Computed values

compound & symmetry & theory & result \\
\hline
TaW2SnS8 & Pmm2 & PBE+D3(BJ) & unit cell volume (Z = 1) 228.7 Å³ \\
RuLaSi$_3$ & I4mm, tetragonal & r2SCAN & unit cell volume 181.2 Å³; number of atoms in the cell 10 \\
Sn$_2$Cu$_4$La & I4/mcm, tetragonal & r2SCAN & unit cell volume (28 atoms) 510.0 Å³ \\
CoRuHf$_4$ & I422, tetragonal & PET-OMat-S (machine-learned potential) & unit cell volume 227.3 Å³; number of atoms in the cell 12 \\
AgPd$_5$ & P4/mmm, tetragonal & vdW-DF3-opt1 & unit cell volume (Z = 1) 90.42 Å³ \\
NdRuSi2 & P21/m & r2SCAN & unit cell volume 147.8 Å³; number of atoms in the cell 8 \\
Au$_2$RbKCs$_2$P$_2$ & Pm, monoclinic & SevenNet-l3i5 (machine-learned potential) & unit cell volume (8 atoms) 272.9 Å³ \\
Ga$_4$InP$_2$As$_3$ & Imm2, orthorhombic & vdW-DF & unit cell volume 506.1 Å³; number of atoms in the cell 20 \\